Calculated properties

Compound	Symmetry	experiment	Theory	Result
cubic CuAuBe4 intermetallic	F-43m, no. 216	-	r²SCAN	ΔE_hull 0.0 meV/atom; cohesion energy 3.93 eV/atom; total density of states (TDOS) at E_F 0.13 per eV per atom; bare linear specific-heat coefficient γ_b 1.80 mJ/(mol K²); ρ 8.37 g/cm^3; DFT+SOC formation energy -0.195 eV/atom
V4AlC3 MAX phase	-	density 5.16 g/cm³ (theoretical density from lattice parameters)	r²SCAN	ΔE_hull 13 meV/atom; cohesion energy 6.25 eV/atom; total density of states (TDOS) at E_F 0.39 per eV per atom; bare linear specific-heat coefficient γ_b 7.36 mJ/(mol K²); ρ 5.33 g/cm^3
orthorhombic La2HfZrPt2 intermetallic	Ibam, no. 72	-	r²SCAN	ΔE_hull 0.0 meV/atom; cohesion energy 6.13 eV/atom; total density of states (TDOS) at E_F 0.78 per eV per atom; bare linear specific-heat coefficient γ_b 11.04 mJ/(mol K²); ρ 10.11 g/cm^3; DFT+SOC formation energy -0.922 eV/atom
cubic MnCoRhAl intermetallic	F-43m, no. 216	-	r²SCAN	ΔE_hull 104 meV/atom; cohesion energy 4.82 eV/atom; total density of states (TDOS) at E_F 0.32 per eV per atom; bare linear specific-heat coefficient γ_b 3.04 mJ/(mol K²); ρ 7.83 g/cm^3
YScRh	P21/m	-	r²SCAN	ΔE_hull 74 meV/atom; cohesion energy 5.18 eV/atom; total density of states (TDOS) at E_F 1.05 per eV per atom; bare linear specific-heat coefficient γ_b 7.38 mJ/(mol K²); ρ 5.80 g/cm^3
hexagonal NbVCP	P-6m2, no. 187	-	r²SCAN	ΔE_hull 51 meV/atom; cohesion energy 6.33 eV/atom; total density of states (TDOS) at E_F 0.37 per eV per atom; bare linear specific-heat coefficient γ_b 3.48 mJ/(mol K²); ρ 6.28 g/cm^3
hexagonal La3IrIn5 intermetallic	P-62m, no. 189	-	r²SCAN	ΔE_hull 0.0 meV/atom; cohesion energy 4.15 eV/atom; total density of states (TDOS) at E_F 0.46 per eV per atom; bare linear specific-heat coefficient γ_b 9.81 mJ/(mol K²); ρ 8.14 g/cm^3; DFT+SOC formation energy -0.722 eV/atom
orthorhombic Pd13In3 intermetallic	Amm2, no. 38	-	r²SCAN	ΔE_hull 35 meV/atom; cohesion energy 4.13 eV/atom; total density of states (TDOS) at E_F 0.55 per eV per atom; bare linear specific-heat coefficient γ_b 20.5 mJ/(mol K²); ρ 11.39 g/cm^3
tetragonal NiPdGa intermetallic	P4/nmm, no. 129	-	r²SCAN	ΔE_hull 44 meV/atom; cohesion energy 4.31 eV/atom; total density of states (TDOS) at E_F 0.50 per eV per atom; bare linear specific-heat coefficient γ_b 3.51 mJ/(mol K²); ρ 9.73 g/cm^3
orthorhombic Sc2Zn3In3 intermetallic	Pmmm, no. 47	-	r²SCAN	ΔE_hull 26 meV/atom; cohesion energy 2.82 eV/atom; total density of states (TDOS) at E_F 0.42 per eV per atom; bare linear specific-heat coefficient γ_b 8.00 mJ/(mol K²); ρ 6.78 g/cm^3
tetragonal Rh4Zn2GaGe (rhodium zinc gallium germanide)	P4/mmm, no. 123	-	r²SCAN	ΔE_hull 1 meV/atom; cohesion energy 4.55 eV/atom; total density of states (TDOS) at E_F 0.17 per eV per atom; bare linear specific-heat coefficient γ_b 3.20 mJ/(mol K²); ρ 10.64 g/cm^3
Mg6Pd2Cu	P-3m1	-	r²SCAN	ΔE_hull 51 meV/atom; cohesion energy 2.82 eV/atom; total density of states (TDOS) at E_F 0.34 per eV per atom; bare linear specific-heat coefficient γ_b 7.29 mJ/(mol K²); ρ 4.48 g/cm^3
tetragonal Ir2WGa intermetallic	P4/mmm, no. 123	-	r²SCAN	ΔE_hull 10 meV/atom; cohesion energy 6.66 eV/atom; total density of states (TDOS) at E_F 0.33 per eV per atom; bare linear specific-heat coefficient γ_b 3.08 mJ/(mol K²); ρ 18.46 g/cm^3; DFT+SOC formation energy -0.372 eV/atom
rhombohedral Ce3Pm4YN8 (cerium promethium yttrium nitride)	R-3m, no. 166	-	r²SCAN	ΔE_hull 6 meV/atom; total density of states (TDOS) at E_F 0.44 per eV per atom; bare linear specific-heat coefficient γ_b 16.6 mJ/(mol K²); ρ 7.70 g/cm^3; net magnetic moment excluding Pm 4f moments 0.00 μB per formula unit
tetragonal Mg2AgAu4Zn intermetallic	P4/mmm, no. 123	-	r²SCAN	ΔE_hull 4 meV/atom; cohesion energy 3.07 eV/atom; total density of states (TDOS) at E_F 0.25 per eV per atom; bare linear specific-heat coefficient γ_b 4.80 mJ/(mol K²); ρ 12.37 g/cm^3; DFT+SOC formation energy -0.395 eV/atom
tetragonal Y5Rh2Bi intermetallic	I4/mcm, no. 140	-	r²SCAN	ΔE_hull 25 meV/atom; cohesion energy 4.99 eV/atom; total density of states (TDOS) at E_F 0.80 per eV per atom; bare linear specific-heat coefficient γ_b 15.04 mJ/(mol K²); ρ 6.89 g/cm^3; DFT+SOC formation energy -0.757 eV/atom
monoclinic Ba3Zn2Ga4 intermetallic	C2/m, no. 12	-	r²SCAN	ΔE_hull 37 meV/atom; cohesion energy 2.70 eV/atom; total density of states (TDOS) at E_F 0.42 per eV per atom; bare linear specific-heat coefficient γ_b 8.91 mJ/(mol K²); ρ 5.51 g/cm^3
hexagonal CaMg2 intermetallic	P63/mmc, no. 194	-	r²SCAN	ΔE_hull 0.0 meV/atom; cohesion energy 1.97 eV/atom; total density of states (TDOS) at E_F 0.57 per eV per atom; bare linear specific-heat coefficient γ_b 3.99 mJ/(mol K²); ρ 1.74 g/cm^3
hexagonal La3Pd2AgIn3 intermetallic	P-62m, no. 189	-	r²SCAN	ΔE_hull 0.0 meV/atom; cohesion energy 4.12 eV/atom; total density of states (TDOS) at E_F 0.58 per eV per atom; bare linear specific-heat coefficient γ_b 12.24 mJ/(mol K²); ρ 8.07 g/cm^3
Y2Pd3AgGa4	P-4m2	-	r²SCAN	ΔE_hull 50 meV/atom; cohesion energy 4.20 eV/atom; total density of states (TDOS) at E_F 0.53 per eV per atom; bare linear specific-heat coefficient γ_b 12.4 mJ/(mol K²); ρ 7.87 g/cm^3
monoclinic Sr3IrGa3 intermetallic	C2/m, no. 12	-	r²SCAN	ΔE_hull 40 meV/atom; cohesion energy 3.51 eV/atom; total density of states (TDOS) at E_F 0.78 per eV per atom; bare linear specific-heat coefficient γ_b 12.95 mJ/(mol K²); ρ 5.81 g/cm^3; DFT+SOC formation energy -0.505 eV/atom
monoclinic SrAu2Ga5 intermetallic	C2/m, no. 12	-	r²SCAN	ΔE_hull 68 meV/atom; cohesion energy 3.24 eV/atom; total density of states (TDOS) at E_F 0.28 per eV per atom; bare linear specific-heat coefficient γ_b 5.20 mJ/(mol K²); ρ 8.59 g/cm^3; DFT+SOC formation energy -0.400 eV/atom
tetragonal Ti2TcGa intermetallic	P4/mmm, no. 123	-	r²SCAN	ΔE_hull 9 meV/atom; cohesion energy 5.24 eV/atom; total density of states (TDOS) at E_F 0.33 per eV per atom; bare linear specific-heat coefficient γ_b 3.08 mJ/(mol K²); ρ 7.21 g/cm^3
ZnInGa2	P4/mmm	-	r²SCAN	ΔE_hull 128 meV/atom; cohesion energy 2.26 eV/atom; total density of states (TDOS) at E_F 0.34 per eV per atom; bare linear specific-heat coefficient γ_b 3.20 mJ/(mol K²); ρ 6.92 g/cm^3
monoclinic Y2RuSi2 (yttrium ruthenium silicide)	C2/m, no. 12	-	r²SCAN	ΔE_hull 0.0 meV/atom; cohesion energy 5.70 eV/atom; total density of states (TDOS) at E_F 0.51 per eV per atom; bare linear specific-heat coefficient γ_b 6.00 mJ/(mol K²); ρ 5.63 g/cm^3
tetragonal Ag2CuGeTe4	I-4, no. 82	-	r²SCAN+rVV10	ΔE_hull 15 meV/atom; cohesion energy 3.13 eV/atom; total density of states (TDOS) at E_F 0.59 per eV per atom; bare linear specific-heat coefficient γ_b 11.12 mJ/(mol K²); ρ 6.21 g/cm^3; DFT+SOC formation energy -0.065 eV/atom
Mn2Rh5InB2	P4/mbm	-	r²SCAN	ΔE_hull 0.0 meV/atom; cohesion energy 5.35 eV/atom; total density of states (TDOS) at E_F 0.30 per eV per atom; bare linear specific-heat coefficient γ_b 7.1 mJ/(mol K²); ρ 9.52 g/cm^3
orthorhombic Sc2Pt3Si5 (scandium platinum silicide)	Cmc21, no. 36	-	r²SCAN	ΔE_hull 46 meV/atom; cohesion energy 5.71 eV/atom; total density of states (TDOS) at E_F 0.16 per eV per atom; bare linear specific-heat coefficient γ_b 3.8 mJ/(mol K²); ρ 8.59 g/cm^3; DFT+SOC formation energy -0.860 eV/atom
tetragonal Ti3MnCo2 intermetallic	P4/mmm, no. 123	-	r²SCAN	ΔE_hull 2 meV/atom; cohesion energy 4.78 eV/atom; total density of states (TDOS) at E_F 0.44 per eV per atom; bare linear specific-heat coefficient γ_b 6.24 mJ/(mol K²); ρ 6.66 g/cm^3
rhombohedral Y8PtSe4S3	R-3m, no. 166	-	r²SCAN	ΔE_hull 7 meV/atom; cohesion energy 5.65 eV/atom; total density of states (TDOS) at E_F 0.35 per eV per atom; bare linear specific-heat coefficient γ_b 13.1 mJ/(mol K²); ρ 5.89 g/cm^3; DFT+SOC formation energy -2.049 eV/atom
orthorhombic Ba2MnInSe5 (barium manganese indium selenide)	Cmc21, no. 36	-	r²SCAN+rVV10	ΔE_hull 80 meV/atom; cohesion energy 4.11 eV/atom; total density of states (TDOS) at E_F 0.29 per eV per atom; bare linear specific-heat coefficient γ_b 6.21 mJ/(mol K²); ρ 5.47 g/cm^3
MgIr3In2	P4/mmm	-	r²SCAN	ΔE_hull 49 meV/atom; cohesion energy 4.91 eV/atom; total density of states (TDOS) at E_F 0.20 per eV per atom; bare linear specific-heat coefficient γ_b 2.88 mJ/(mol K²); ρ 14.32 g/cm^3; DFT+SOC formation energy -0.232 eV/atom